With r²SCAN, we obtain for CsCl-type CuY a dimensionless electron–phonon coupling (EPC) strength λ of 0.42, a partial λ of the lowest three phonon branches relative to λ_tot of 67 %, a T_c of 0.29 K, a superconducting critical temperature T_c (anisotropic calculation) of 0.33 K, a T_c^McMillan of 0.34 K and a superconducting transition temperature from the Allen–Dynes formula of 0.34 K. In the lab, it shows a superconducting temperature of 0.33 K (B2 (CsCl type)).
Calculations on P4/mmm MnGa(001) on Cmcm YGe(001) with r2SCAN+rVV10 yield a W_sep of 2.25 J m⁻² and a shortest film–substrate distance of 2.58 angstrom.
With r2SCAN+rVV10, we obtain for Ba6Sb2PSe [No. 14] a net magnetic moment μ of 0.10 μB/atom.
With r2SCAN with HSE06 band edges, we obtain for the Al2O3–W3Pd interface (remark: a learned potential made the glass; doubtful) a p-type Schottky barrier of 4.217 eV.
With r²SCAN, we obtain for Sc2AlCrS6 [R3] a hull distance of 94 meV atom⁻¹, an energy of cohesion of 4.87 eV atom⁻¹ and a ρ of 3.14 g cm⁻³.
Calculations on a neutral v_N center (next to 5 Ti and 1 V) in VTi5C3N3 [No. 6] (24-atom simulation cell, with respect to the elemental phases) with HSE06 (remark: doubtful: it includes the strain energy of another functional's geometry) yield a formation energy of 2.22 eV.
Calculations on PuPbAg2Br8 [No. 2] with r2SCAN+U yield a magnitude of m_s(Pu) with SOC of 3.89 Bohr magnetons and a net spin magnetic moment including spin–orbit interaction of 3.87 μB per formula unit.
With rVV10, we obtain for Cu2TeI5Br [No. 1] an atomic volume of 34.5 Å³ per atom.
Calculations on VP3O9 [P212121] with r2SCAN+U shifted to the HSE06 gap yield a RI (long-wavelength limit) of 1.64, an electronic dielectric constant of 2.68, a refractive index at 589 nm of 1.65, a zero-frequency electronic birefringence Δn(0) of 0.032, a birefringence at 589 nm of 0.037 and an Abbe number (ν_d) of 53.
Calculations on Mg5HgS4Se2 [P3m1] (-3% biaxial strain in the (11-20) plane) with PBEsol yield an onset of the high-absorption region (α ≥ 10/μm) of 3.256 eV, a reflectance at 589 nm of 17.90 %, a refractive index at 589 nm of 2.456, an extinction coefficient κ (λ = 589 nm) of 0.147, a refractive index at 193 nm of 2.226 and an extinction coefficient κ (λ = 193 nm) of 1.769.
Calculations on MnTl2Cl4 [No. 11] with r2SCAN+U+rVV10 yield an average atomic basin volume of thallium from Bader analysis of 31.0 Å³, an average atomic basin volume of manganese from Bader analysis of 13.2 Å³ and an average atomic basin volume of chlorine from Bader analysis of 31.5 Å³.
Calculations on ordered ZrAs0.25P0.75 [No. 166] with r²SCAN yield a real part ε_1 of the complex permittivity for 633 nm light of -0.94 and a dielectric loss factor ε″ at 633 nm wavelength of 10.
Calculations on CePd5Ge3 [Pnma] with r²SCAN yield a DOS at E_F of 0.42 per eV per atom.
Calculations on Mo2AgAlO8 [No. 164] with r²SCAN yield a calculated band gap E_g of 3.36 eV.
With GFN1-xTB (tight binding), we obtain for Ga4NP2As [No. 160] a lowest zone-center optical phonon frequency (negative if imaginary) of 46.67 cm⁻¹.
With HSE06+SOC, we obtain for holes in Ni3Cs2Se4 [No. 69] a thermopower S with 1e+18 carriers/cm³ at 300 K of 613 μV/K, a thermopower S with 1e+19 carriers/cm³ at 300 K of 414 μV/K, a thermopower S with 1e+20 carriers/cm³ at 300 K of 218 μV/K and a thermopower S with 1e+21 carriers/cm³ at 300 K of 44 μV/K.
With r²SCAN, we obtain for In3Ba5 [No. 130] an E_form of -0.45 eV atom⁻¹.
With AMSET without the carriers' screening of phonons (r2SCAN's bands fitted to HSE06's, with spin-orbit coupling), we obtain for wurtzite-derived Mg2SbN3 [No. 36] a μ_h (AMSET, 600 K) of 7 cm2/V·s, an AMSET power factor S²σ at optimal hole doping at 600 K of 3.9 μW/(cm K²), a Seebeck coefficient calculated with AMSET at 600 K and a hole concentration of 10¹⁹ cm⁻³ of 425 μV/K, a peak p-type ZT at 600 K with an assumed lattice thermal conductivity of 0.21, a hole drift mobility along the second-best axis at T = 600 K from AMSET of 2 cm2/V·s and a hole POP scattering rate at 600 K (undoped crystal) of 138.5 per ps.
Calculations on Ni2SrAsP [No. 107] with r²SCAN yield a real part ε_1 of the complex permittivity for 633 nm light of -1.5 and a dielectric loss factor ε″ at 633 nm wavelength of 6.2.
With r²SCAN, we obtain for In4ZnIr2 [No. 166] a principal EFG component V_zz at the Zn site of -14.3 ×10²¹ V/m², a η of the EFG at Zn of 0.00, a Zn quadrupolar coupling magnitude of 42.3 MHz and a maximum zinc nuclear quadrupole resonance (NQR) frequency of 12.7 MHz.
Calculations on CrMgRbI6 [No. 149] with r²SCAN yield an E_form of -1.21 eV atom⁻¹.
With r2SCAN with HSE06 band edges, we obtain for the HfSiO4–crystalline Ti3TaN4 interface, with 2 interfacial O atoms per nm² (remark: a learned potential made the glass; doubtful) a p-type Schottky barrier of 3.922 eV.
Calculations on Ta2C in contact with CdSe(000-1) with r2SCAN with HSE06 band edges (remark: this method failed its lab check) yield an n-type Schottky barrier of 0.02 eV and a p-type Schottky barrier of 1.40 eV.
Calculations on C26H22N4O10Zn2 [No. 2] with r2SCAN+rVV10 yield an electron effective mass along an axis tilted 4 degrees from [110] of 5.2 m₀, an effective electron mass at 12° to the ab-plane normal of 22 m₀ and an electron effective mass along an axis tilted 11 degrees from [1−10] of 23 m₀.